- tetragonal Pt1 Rh1 W1 [I4mm, no. 107]: MACE-MPA-0 (machine-learned potential) VRH shear modulus G 125.8 GPa, E$_{VRH}$ 326.8 GPa, C$_{11}$ 463.6 GPa, C$_{12}$ 159.8 GPa, C$_{13}$ 188.9 GPa, C$_{33}$ 436.0 GPa
- monoclinic Cs1 Li3 Np2 S6 [C2/m, no. 12]: r²SCAN+rVV10 net magnetic moment μ 0.00 μB/atom
- tetragonal Au1 O2 Y2 [I4/mmm, no. 139]: r²SCAN avg. Bader vol. (Y) 13.8 Å^3, avg. Bader vol. (Au) 35.2 Å^3, avg. Bader vol. (O) 13.0 Å^3
- tetragonal Au1 Br6 Cs2 Cu1 [I4/mmm, no. 139]: HSE volume 35.1 Å^3/atom
- monolayer arsenene on NiSi2(111): r²SCAN+rVV10 with HSE06 band edges (remark: the sheet didn't stay whole; this method failed a lab check: a barrier's change between two contacts, against spectra) electron barrier height 0.892 eV, hole barrier height 1.213 eV
- rhombohedral Ag1 F6 Na2 Tl1 [R3, no. 146]: HSE calculated VBM–CBM gap 2.97 eV
- CoGa2S4 [I-4], at 300 K: r²SCAN upper cut-off frequency enclosing 50% of the integrated spectral thermal conductivity κ(ω) 54 cm^-1, upper cut-off frequency enclosing 90% of the integrated spectral thermal conductivity κ(ω) 101 cm^-1
- Y5Pt2Bi [I4/mcm]: r²SCAN single-crystal elastic constant C11 95.3 GPa, single-crystal elastic constant C12 54.1 GPa, single-crystal elastic constant C13 60.6 GPa, single-crystal elastic constant C33 75.7 GPa, single-crystal elastic constant C44 37.4 GPa, single-crystal elastic constant C66 28.3 GPa
- C9H7BrCuN3O2 [P-1], (111) surface, ending in OH2 (out of C4O2H4) over C4OH2 (out of C4O2H4) and CuC4N2H, from the bulk band edges: r²SCAN+rVV10 surface ionization potential (IP) 4.52 eV
- rhombohedral Ce1 La3 Na4 S8 [R$\bar{3}$m, no. 166]: r²SCAN+rVV10 Na root mean square displacement (1D RMSD) at 0 K 0.074 Å, La root mean square displacement (1D RMSD) at 0 K 0.037 Å, Ce root mean square displacement (1D RMSD) at 0 K 0.037 Å, S root mean square displacement (1D RMSD) at 0 K 0.054 Å
- pyrite-type tin(IV) oxide, $\mathrm{O_{i}}$: HSE (+2/+1) double donor level above the valence band 0.67 eV, (+2/+1) double donor level below the conduction band 1.90 eV, (+1/0) donor level above the valence band 1.13 eV, donor ionization energy (+1/0) 1.43 eV
- stannite Cu$_{2}$BeSnS$_{4}$, $\mathrm{Mg_{Cu}}$, at the defect's most favorable μ limit: r²SCAN with HSE06 band edges (remark: further charges may be stable) defect formation energy with E$_{F}$ halfway between the VBM and CBM 0.65 eV